DFT results

With r²SCAN+U shifted to the HSE06 gap, we obtain for SrV2O(PO4)2 in Pnma a refractive index at long wavelengths of 1.77, an electronic permittivity of 3.15, a refractive index at 589 nm of 1.81, a birefringence at long wavelengths of 0.025, a birefringence at 589 nm of 0.023 and an onset of direct absorption at 1 per μm of 3.27 eV.
With WC, we obtain for a (10$\bar{1}$0) slab of In$_2$Ag$_2$MgSr in P$\bar{3}$m1 (12.3 Å film) (remark: doubtful: it includes the strain energy of another functional's geometry) a surface energy of 1.08 J/m².
With r²SCAN, we obtain for ZnMgGeO$_4$ in P4$_1$22 (remark: signs depend on the cell's orientation) a Pockels coefficient (r41) of 0.00 pm/V.
Calculations on cuprite-type Ag$_2$O with the Bethe-Salpeter equation (on r²SCAN's bands) yield a binding energy of the lowest singlet exciton by the Bethe-Salpeter equation of 0.105 eV, a height of the lowest singlet exciton above the lowest triplet of 15.6 meV and a separation of the lowest singlet from the first that isn't dark of 105 meV.
Calculations on Zn$_3$Au$_2$ in Fdd2 with r²SCAN yield a unscreened plasma energy of free electrons of 6.22 eV, a least unscreened plasma energy over polarisations of 6.03 eV, a lowest plasmon of 11.24 eV, a plasmonic quality −ε1/ε2 at 633 nm of 0.60, a sunlight absorbed by an opaque piece of 24 % and a daylight through a 10 nm film of 13 %.
With r²SCAN+rVV10 with HSE06 band edges, we obtain for I41md NbP(001) on Cmce LaOS(111) (remark: this method failed a lab check: a barrier's change between two metals on one substrate) an electron barrier of 1.35 eV and a hole barrier of 1.16 eV.
Calculations on DyTiO3Cl in C2/m with r²SCAN+rVV10 (remark: 4f moments left out) yield a magnetic moment of 0.00 μB per atom.
With HSE06, we obtain for GeSeS in P4$_2$mc a theoretical band gap of 1.03 eV.
With r²SCAN, we obtain for Sr2CuTaS5 in Cmc21 a resistivity times mean free path along worst axis of 619 ×10⁻¹⁶ Ω m².
With r²SCAN, we obtain for Al$_2$Cu$_7$Y$_3$ in R$\bar{3}$m a volume of 16.2 Å³ per atom.
Calculations on a film of SrIn$_2$P$_2$(0001) on Rb$_2$PtC$_2$(11$\bar{2}$0) with r²SCAN+rVV10 with HSE06 band edges yield a valence offset (film less substrate) of 0.88 eV and a conduction offset (film less substrate) of 0.39 eV.
With HSE03, we obtain for InTiGa2 in P4/mmm a lowest optical phonon at the zone centre (negative if imaginary) of 109.6 cm⁻¹.
With r²SCAN, we obtain for Au$_2$SrGeS$_4$ in I222 a powder d of 9.63 pm/V, a largest d with pump and harmonic polarised alike of 13.2 pm/V and a Miller ratio of 0.064 pm/V.
Calculations on Zn$_4$Li$_3$NaF$_{12}$ in Im$\bar{3}$ with r²SCAN yield a theoretical band gap of 4.81 eV.
Calculations on Mg$_2$NCl in R$\bar{3}$m with r²SCAN yield a quadrupole coupling size (N) of 0.476 MHz, a highest NQR line (N) of 0.357 MHz, a field gradient Vzz (Cl) of 5.80 ×10²¹ V/m², a field gradient's asymmetry (Cl) of 0.00, a quadrupole coupling size (Cl) of 11.5 MHz and a highest NQR line (Cl) of 5.73 MHz.